Computed values

Q: What does r²SCAN+U give for trigonal AgCl6CoPu [P-31c]?
A: The formation energy relative to the convex hull is 47 meV atom⁻¹ and the theoretical density is 4.55 g/cm3.

Q: What does r²SCAN give for monoclinic O3Ti2 [Cc]?
A: The Neel temperature is 140 K, the MFA critical temperature Tc is 216 K, the width of the magnon spectrum is 208 meV and the maximum magnon velocity is 26 km s⁻¹.